Computed values

| Compound | Symmetry | Case | Functional | Remark | Result |
|---|---|---|---|---|---|
| Sr3Pd3Zn | Cmcm | - | DFT-r2SCAN | - | EFG Vzz (Zn) 7.96 ×10²¹ V/m²; Zn quadrupolar asymmetry parameter ηQ 0.71; magnitude of e²qQ/h at the Zn site 23.5 MHz; highest nuclear quadrupole resonance frequency of zinc 6.52 MHz |
| Hg2MgSe2S | Cmc21 | holes | r2SCAN + SOC | The undoped crystal's own electrons and holes change the coefficient by 10 μV/K or more up to 10¹⁸ per cm³ at 900 K, and the second set's often at heavier doping and lower temperature too. Those values hang on the gap, and on giving electrons and holes the same relaxation time. r2SCAN usually makes a gap too narrow. HSE06 gives these bands a gap of 1.21 eV | absolute Seebeck coefficient S(T = 900 K) at doping level N = 1e+18 cm⁻³ 201 μV K⁻¹; absolute Seebeck coefficient S(T = 900 K) at doping level N = 1e+19 cm⁻³ 496 μV K⁻¹; absolute Seebeck coefficient S(T = 900 K) at doping level N = 1e+20 cm⁻³ 312 μV K⁻¹; absolute Seebeck coefficient S(T = 900 K) at doping level N = 1e+21 cm⁻³ 148 μV K⁻¹ |
| CuZrSb2 | Pmmn | - | DFT-r2SCAN | - | density 7.74 g/cm³; formation energy with respect to competing phases 101 meV atom⁻¹; cohesive energy 4.04 eV per atom; N(EF) 0.44 per eV per atom |
| SnFe6Sb | P-6m2 | - | DFT-r2SCAN | - | compression modulus 117 GPa |
| Ba2MnV2O9H | P21/m | - | r2SCAN+U | - | average manganese spin moment with its induced spin polarisation included 4 μB |
| Al5Pt4Rh | P4/m | - | PET-MAD-S 1.6 (machine-learned potential) | - | softest optical mode frequency at q = 0 (negative if unstable) 34.01 1/cm |
| HfAgSi2O7 | C2 | evaluated at temperature T = 300 K | DFT-r2SCAN | - | size of cubic forces relative to harmonic forces in per cent for classical thermal motion 14; percent 4-phonon contribution to τ⁻¹ of heat-carrying phonons 18; coherence contribution to lattice thermal conductivity in percent 14 |
| monoclinic ZrO2 | P21/c | Mg_Zr–Ti_Zr center | PBE0 | - | pairing energy (positive = bound) for (Mg_Zr–Ti_Zr)⁰ formed from Mg_Zr⁰ + Ti_Zr⁰ 0.22 eV; pairing energy (positive = bound) for (Mg_Zr–Ti_Zr)⁻² formed from Mg_Zr⁻² + Ti_Zr⁰ 0.23 eV; pairing energy (positive = bound) for (Mg_Zr–Ti_Zr)⁻³ formed from Mg_Zr⁻² + Ti_Zr⁻¹ -0.32 eV |
| (110) double perovskite CuSr2TeO6 surface | - | against: InP | r2SCAN+rVV10 | about 1.0 eV more on a face of like energy | surface ionization energy (IE) calculated with a semilocal XC functional 3.84 eV; depth of the conduction band minimum below the vacuum level in semilocal DFT 3.05 eV |
| CrV8 | I4/mmm | - | DFT-r2SCAN | - | largest spin magnetic moment in an atom-centered sphere 0.82 μB |
| AlVIr2 | P4/mmm | - | r2SCAN + SOC | - | Ir orbital moment for magnetization along [1 −1 0] 0.008 μB; V orbital moment for magnetization along [1 −1 0] 0.016 μB; Ir orbital moment for magnetization along the c axis -0.002 μB; V orbital moment for magnetization along the c axis 0.028 μB |
| (101) Mo2VO6 surface | P42/mnm | - | r2SCAN+U+rVV10 | - | surface energy per unit area 1.50 J/m2 |
| Fe4ZrSrGe4 | C2/m | ferromagnetic order | SCAN | - | magnetic moment 0.91 μ_B/atom |
| (001) BaTeO4 surface | P21/c | top layer O, then Ba | DFT-r2SCAN | - | surface energy per unit area 0.50 J/m2 |
| GaCs7As2 | Immm | - | DFT-r2SCAN | - | density 2.59 g/cm³; formation energy with respect to competing phases 45 meV atom⁻¹; cohesive energy 1.68 eV per atom; N(EF) 0.55 per eV per atom |
| C14H15ClO2S | P-1 | - | r2SCAN + SOC | - | bandgap (r2SCAN, SOC included) 3.56 eV |
| HfZr3Mn8 | R3m | - | r2SCAN + SOC | - | Hf orbital moment for magnetization along [110] -0.003 μB |
| Bi2TmO4I | P4/mmm | - | DFT-r2SCAN | - | electron mass m* in the basal (ab) plane 0.19 m_e; electron effective mass along the c axis 0.45 m_e |
| Sr2InOsO6 | P21/c | at 300 K | DFT-r2SCAN | - | wavenumber below which modes carry 50% of the heat in a polycrystal with 100 nm grains 75 1/cm; wavenumber below which modes carry 90% of the heat in a polycrystal with 100 nm grains 345 1/cm |
| In2Au2Ba | Pnma | - | DFT-r2SCAN | - | absorptive part of the interband relative permittivity at 0.5 eV 89; absorptive part of the interband relative permittivity at 0.75 eV 54; absorptive part of the interband relative permittivity at 1 eV 41; absorptive part of the interband relative permittivity at 1.25 eV 31; absorptive part of the interband relative permittivity at 1.5 eV 21; absorptive part of the interband relative permittivity at 2 eV 11 |
| Ca2AgSi2 | C2/m | - | DFT-r2SCAN | - | shear modulus G 40.8 GPa; Young's modulus of elasticity 99.6 GPa; Poisson's ratio σ 0.22; density 3.68 g/cm³; hydrostatic bulk modulus 58.5 GPa; universal anisotropic index 0.23 |
| Zn2SrAs2 | P-3m1 | point defect Zn_As | r2SCAN with HSE06 band edges | - | (+2/+1) CTL above the VBM 0.03 eV; (+2/+1) CTL below the CBM 1.12 eV; (+1/0) CTL above the VBM 0.39 eV; donor ionization energy (+1/0) 0.76 eV; acceptor ionization energy (0/-1) 0.60 eV; (0/-1) CTL below the CBM 0.54 eV |
| Tl2Cr2TiSe6 | C2/m | - | r2SCAN+rVV10 | - | energy above hull (E_hull) 11 meV atom⁻¹; cohesive energy 3.90 eV per atom; density 6.38 g/cm³; SOC-corrected formation energy -0.844 eV per atom |
| AgCaPO4 | Cmcm | - | DFT-r2SCAN | - | frequency of the highest polar LO mode 1116 1/cm |